DFT results

ordered Sr₀.₅Ca₀.₅O (space group P-6m2, hexagonal), uniaxially strained by +2% along [1-100], zero transverse strain by PBE0@PBE -> calculated smallest direct gap 5.543 eV
cubic BaCl₂ by PET-OMAD-S (machine-learned potential) -> shear modulus (Hill average) 8.75 GPa, Young's modulus (Hill average) 24.03 GPa, elastic constant C11 48.67 GPa, elastic constant C12 23.30 GPa, elastic constant C44 6.79 GPa, highest zone-centre vibration of the computed cell 181.7 cm⁻¹